Computed values

Q: What does r²SCAN+rVV10 give for tetragonal In2Mg2Pd in I4mm, no. 107?
A: The net magnetic moment is 0.00 μB/formula unit.

Q: What does PBE give for cubic Co4NbW in F-43m, no. 216?
A: The net magnetic moment is 0.70 μB/formula unit.

Q: What does r2SCAN give for cubic Be4CuNb in F-43m, no. 216?
A: The net magnetic moment is 0.00 μB/formula unit.

Task: estimate the r2SCAN result for Ruddlesden-Popper dicalcium manganate in I4_1/acd, no. 142.
Answer: net magnetic moment 0.00 μB/formula unit

Q: What does r2SCAN give for rhombohedral Fe3Ni6O16Si3 in R3m, no. 160 (remark: the magnetic order is undecided)?
A: The net magnetic moment is 16.00 μB/formula unit.

Task: estimate the r2SCAN result for VCo6Ge in P4/mmm (remark: doubtful; another spin order may be lower).
Answer: net magnetic moment 6.25 μB/formula unit

Q: What does r²SCAN+rVV10 give for tetragonal Br4Cs2KLi in P4_2/mcm, no. 132?
A: The net magnetic moment is 0.00 μB/formula unit.

Q: What does r2SCAN give for hexagonal Al2N6W3 in P6_322, no. 182?
A: The net magnetic moment is 0.00 μB/formula unit.

Task: estimate the r2SCAN result for trigonal Fe2Ga2S5 in P-3m1, no. 164 (remark: not the ground state).
Answer: net magnetic moment 8.00 μB/formula unit

Task: estimate the r²SCAN+rVV10 result for In2SnBi2 in C2/m.
Answer: net magnetic moment 0.00 μB/formula unit

Task: estimate the r2SCAN result for tetragonal Gd4Te7 in P-42m, no. 111 (remark: the magnetic order is undecided).
Answer: net magnetic moment 0.00 μB/formula unit

Task: estimate the PBEsol result for orthorhombic AgTi2 in Cmmm, no. 65 (remark: another spin order may be lower).
Answer: net magnetic moment 0.70 μB/formula unit

Q: What does r²SCAN+D3 give for Ba2N in R-3m?
A: The net magnetic moment is 0.00 μB/formula unit.

Q: What does PBE+U give for rhombohedral B6Ni4O15 in R3, no. 146 (remark: another spin order may be lower)?
A: The net magnetic moment is 4.0 μB/formula unit.

Q: What does HISS give for rhombohedral CMn2Zn in R-3m, no. 166?
A: The net magnetic moment is 5.63 μB/formula unit.

Q: What does r²SCAN+U give for Mn2PaO6 in I4/mmm?
A: The net magnetic moment is 0.00 μB/formula unit.

Q: What does HSEsol give for Mg3Zn12GeTe16 in I-4m2?
A: The net magnetic moment is 0.00 μB/formula unit.

Q: What does r2SCAN give for tetragonal Ba4InSr in P4/mmm, no. 123?
A: The net magnetic moment is 0.00 μB/formula unit.

Q: What does r2SCAN give for orthorhombic NaO6OsYb2 in Pmn2_1, no. 31?
A: The net magnetic moment is 1.0 μB/formula unit.

Task: estimate the r2SCAN result for orthorhombic CdClI2Tl in Amm2, no. 38.
Answer: net magnetic moment 0.00 μB/formula unit

Task: estimate the PBE result for Cr6CoCu in P-6m2 (remark: another spin order may be lower).
Answer: net magnetic moment 0.91 μB/formula unit

Q: What does r²SCAN+rVV10 give for rhombohedral Hf2ReTa3 in R-3m, no. 166?
A: The net magnetic moment is 0.00 μB/formula unit.

Task: estimate the r2SCAN result for orthorhombic CrPZr in Pnma, no. 62.
Answer: net magnetic moment 0.00 μB/formula unit

Task: estimate the AM05 result for monoclinic CoNi5 in P2/m, no. 10 (remark: another spin order may be lower).
Answer: net magnetic moment 4.99 μB/formula unit

Task: estimate the r2SCAN result for orthorhombic BaCuPb3Pd4 in Cmcm, no. 63.
Answer: net magnetic moment 0.00 μB/formula unit

Task: estimate the r²SCAN+D4 result for rock-salt vanadium monoxide in Fm-3m, no. 225 (remark: in its own antiferromagnetic order).
Answer: net magnetic moment 0.00 μB/formula unit

Q: What does r2SCAN give for tetragonal Al2Au7Cd in I4/mmm, no. 139?
A: The net magnetic moment is 0.00 μB/formula unit.

Q: What does r²SCAN+rVV10 give for monoclinic Na2Te3Zr in C2/m, no. 12?
A: The net magnetic moment is 0.00 μB/formula unit.

Q: What does r2SCAN give for trigonal HfS3TeV in P3m1, no. 156 (remark: another spin order may be lower)?
A: The net magnetic moment is 1.27 μB/formula unit.

Q: What does PBEsol give for monoclinic Ge2Pt5 in C2/c, no. 15?
A: The net magnetic moment is 0.00 μB/formula unit.

Q: What does r²SCAN+rVV10 give for K3La3Te2S4 in R-3m?
A: The net magnetic moment is 0.00 μB/formula unit.

Q: What does r2SCAN give for hexagonal Ir3Li6Sr in P-62m, no. 189?
A: The net magnetic moment is 0.00 μB/formula unit.